Simulation summary

When vacancy-ordered double perovskite rubidium hexabromostannate in Fm-3m, no. 225 (r2SCAN+rVV10 optimized structure) is calculated with DD-RSH-CAM with spin-orbit coupling, the computed band gap is 3.58 eV.

When interstitial H in monoclinic GaTe in C2/m (in the growth that favours it most) is calculated with r2SCAN+rVV10 with HSE06 band edges, the formation energy (E_F = E_g/2) is 1.73 eV.

We ran r2SCAN+D3(BJ)-ATM on a neutral Ag vacancy (11-fold site) in Ag5InF8 in I-4 (28-atom cell, from the pure elements) (remark: doubtful: it includes the strain energy of another functional's geometry) and found that its defect formation enthalpy ΔH_f is 0.97 eV.

When Mg3MnN4 in Pmn2_1, no. 31 (at a temperature of 300 K) is calculated with r²SCAN, the lattice thermal conductivity along the a axis within a single 100 nm grain is 14 W m⁻¹ K⁻¹, the intragrain lattice thermal conductivity along b for a grain size of 100 nm is 10 W m⁻¹ K⁻¹ and the intragranular κ_lat along the c axis (grain size 100 nm) is 15 W m⁻¹ K⁻¹.

When K3OCl in Pnma is calculated with r2SCAN+rVV10 and r2SCAN, the electron–LO-phonon coupling constant α_e is 3.92, the binding energy of the electron polaron is 126 meV, the polaron-renormalized electron effective mass is 1.1 m₀, the hole Fröhlich parameter α_h is 9.42 and the averaged LO-phonon energy E_LO is 30 meV.

We ran HSE on TaWMo2As4 in Pmm2 and found that its computed band gap is 0.00 eV.

When a film of cubic gallium antimonide (110) on cubic potassium manganese fluoride (110), fit 2 is calculated with r2SCAN+rVV10 with HSE06 band edges, the barrier height for holes going from GaSb to KMnF3 is 3.06 eV and the barrier height for electrons going from KMnF3 to GaSb is -1.40 eV.

We ran r2SCAN+rVV10 with HSE06 band edges on the point defect La_i in LaSb3Te6 in P2_1/m, no. 11 (defect formation energy minimized over growth conditions) (remark: further charges may be stable) and found that its E_form at the VBM (q = +3) is 0.59 eV, its E_form at the VBM (q = +2) is 1.26 eV and its E_form at the VBM (q = +1) is 1.48 eV.

When β-Al0.75Ga1.25O3/β-Al0.25Ga1.75O3 on β-Al0.75Ga1.25O3(−201) is calculated with a dielectric-dependent hybrid+SOC, the barrier height for electrons going from β-Al0.75Ga1.25O3 to β-Al0.25Ga1.75O3 is -0.410 eV, the computed E_g(β-Al0.75Ga1.25O3) is 5.95 eV and the computed E_g(β-Al0.25Ga1.75O3) is 5.42 eV.

When Ba6IrS2Br3 in C2/m, no. 12 is calculated with HSE, the computed single-spin-channel band gap is 2.74 eV.

When Y2NbO5 in R-3m, no. 166 is calculated with r²SCAN, the enthalpy of formation is -3.34 eV per atom.

When HgCd3SeTe3 in R3m, no. 160 is calculated with GGA-PBEsol, the enthalpy of formation is -0.34 eV per atom.

We ran r2SCAN+SOC on electrons in the conduction band of Ag2Te4O11 in P-1, no. 2 and found that its maximum power factor divided by relaxation time at 300 K with a Seebeck coefficient magnitude of at least 100 μV/K is 7.7 ×10¹⁰ W/(m K² s).

When Rb2Sb4O11 in C2/m, no. 12 is calculated with r²SCAN, the second-order elastic constant C44 is 28.6 GPa, the second-order elastic constant C55 is 50.7 GPa, the second-order elastic constant C66 is 36.6 GPa, the second-order elastic constant C15 is 33.6 GPa, the second-order elastic constant C25 is 7.2 GPa and the second-order elastic constant C35 is 7.3 GPa.

When the point defect Co_Cu (next to 1 Au, 1 Cu and 6 Sn) in AuCuSn2 in R-3, no. 148 (1/6 substitution) is calculated with LDA, the average DOS within approximately ±0.4 eV of the Fermi level is 0.396 states/eV per atom.

We ran GGA-PBEsol on In3Ga2As4Bi in R3m, no. 160 and found that its computed band gap is 0.00 eV.

We ran PBEsol+SOC on HfAl4C4 in P-3m1, no. 164 and found that its intraband plasma frequency Ω_p is 2.1 eV, its rms Fermi velocity is 0.35 ×10⁶ m/s, its logarithmic moment ω_ln of the Eliashberg function is 37 meV, its Allen–Dynes root-mean-square phonon frequency ω_2 is 55 meV, its electron-phonon coupling constant λ times mean square phonon energy is 670 meV² and its phonon energy at 50% of the integrated e-ph coupling strength λ is 45 meV.

When Ba2CaAg6 in P6/mmm, no. 191 is calculated with r²SCAN, the plasma energy is 3.92 eV, the root-mean-square Fermi velocity is 6.79 ×10⁵ m/s, the ρ_0λ product is 23.2 ×10⁻¹⁶ Ω m², the ω_p,min is 3.16 eV, the maximum plasma frequency is 4.24 eV and the figure of merit ρλ along the optimal transport axis is 20.5 ×10⁻¹⁶ Ω m².

When (ZrO2)0.36(SiO2)0.35(HfO2)0.23(TiO2)0.06 glass is calculated with r2SCAN+rVV10 (remark: a learned potential made the glass), the minimum thermal conductivity κ_min at 300 K from the Cahill model is 0.97 W m⁻¹ K⁻¹, the high-temperature amorphous limit of thermal conductivity (Cahill–Pohl) is 1.1 W m⁻¹ K⁻¹, the longitudinal elastic wave speed is 5.21 km/s and the transverse sound velocity is 2.84 km/s.

We ran r²SCAN on ordered Ba0.75Sr0.25Al2 in R3m, no. 160 and found that its second-order elastic constant C11 is 93.0 GPa, its second-order elastic constant C12 is 22.3 GPa, its second-order elastic constant C13 is 22.1 GPa, its second-order elastic constant C33 is 91.8 GPa, its second-order elastic constant C44 is 34.1 GPa and its second-order elastic constant C14 is -0.7 GPa.

We ran EAM (force field) on NiAg in Pmma, no. 51 and found that its polycrystalline shear modulus in the Voigt-Reuss-Hill approximation is 30.39 GPa, its aggregate Young's modulus Y (VRH) is 84.30 GPa, its ν_VRH is 0.387, its longitudinal acoustic velocity (polycrystalline average) is 4.167 km/s, its transverse acoustic velocity v_T in polycrystalline form is 1.788 km/s and its Debye temperature from elastic constants is 246.4 K.

When RaCuFeF7 in C2, no. 5 is calculated with r2SCAN+U, the hull distance is 0.0 meV atom⁻¹, the volumetric mass density is 5.82 g/cm^3 and the spin-orbit-corrected formation energy per atom is -2.890 eV per atom.

We ran GGA-PBEsol on the (001) surface of HfVO4 in P21/c (14.6 Å film) and found that its workfunction is 5.08 eV.

When Ag8In3Au in R3m, no. 160 is calculated with SG4, the enthalpy of formation is 0.05 eV per atom.

When a neutral Cl vacancy (site 1 of 2) in K2TlSbCl6 in R3 (30-atom cell, from the pure elements) is calculated with r²SCAN, the defect formation enthalpy ΔH_f is 2.86 eV.

We ran r2SCAN with HSE06's shift on Ge23As37Te40 glass (at.%) (remark: a learned potential made the glass; this method failed a lab check: Tauc gap, between like materials) and found that its computed E_g (Tauc) is 0.704 eV.

We ran r²SCAN on Yb3Ge5 in P-62m, no. 189 and found that its shortest Ge–Ge bond length is 2.56 Å and its nearest-neighbour Yb–Ge distance is 3.04 Å.

When Ca5PdAg2 in Pbam, no. 55 is calculated with r²SCAN, the nearest-neighbour Ca–Pd distance is 2.84 Å and the nearest-neighbour Ca–Ag distance is 3.16 Å.

When Cs2KAsF6 in Fm-3m, no. 225 is calculated with HSE06+BSE, the binding energy of the first direct exciton is 1.440 eV, the energy of the first bright exciton is 4.563 eV and the refractive index at 589 nm including excitonic effects is 1.652.

We ran r²SCAN on La3(TeO6)(BO3) in P63 and found that its strongest IR peak position is 1302 cm⁻¹, its integrated IR intensity (strongest peak) is 2309 km/mol, its sum of IR intensities is 11536 km/mol and its wavenumber of the highest-lying longitudinal polar phonon is 1336 cm⁻¹.

When K3In2RhO6 in C2/m is calculated with HSE, the computed E_g^dir is 3.52 eV and the computed SOC-corrected band gap is 3.30 eV.

We ran r2SCAN+rVV10 on LaCu2Sb2O4Te2 in I4/mmm, no. 139 and found that its atomic volume is 18.1 Å3/atom.